Simulation summary

* CdZn3S4 (P-43m, #215), sulfur monovacancy (V_S): HSE (+2/0) defect level above the top of the valence band 1.53 eV, (+2/0) defect level below the bottom of the conduction band 1.41 eV